Calculated properties

BeB2C2 [Pmmn] | r²SCAN+rVV10 | crystal density: 2.34 g/cm3 | E_compound − E_competing phases: 12 meV/atom | cohesive energy: 6.53 eV per atom
monoclinic Bi3RhTe [P21/m] | r²SCAN+rVV10 | crystal density: 9.82 g/cm3